Simulation summary

We ran r²SCAN on Au1 Mg4 Rh3 in Im-3m and found that its unit cell volume (Z = 2) is 243.0 Å³ and its volume per atom is 15.19 Å³.
When Ga3B2As4Sb in R3m is calculated with PBEsol+D3(BJ)-ATM, the unit-cell volume (hexagonal axes) is 580.3 Å³ and the number of formula units Z is 3.
When Mn7 V6 in R-3m is calculated with r²SCAN, the unit cell volume (hexagonal axes, 39 atoms) is 500.4 Å³.
We ran r2SCANh on Mg1 Na4 Se6 Si2 in C2 and found that its unit-cell volume (26 atoms) is 610.5 Å³.